DFT results

We ran r2SCAN+U+rVV10 on RbWOBr4 in C2/m and found that its cell volume V (Z = 2) is 383.9 Å³.